DFT results

Bi3Sb5 (space group Cm, #8) by GGA-PBE => unit cell volume 543.2 Å³, number of formula units Z 2
Mg2Hf2Pt4Sb3As (space group C2, #5) by GGA-PBEsol => unit cell volume 489.9 Å³, number of formula units Z 2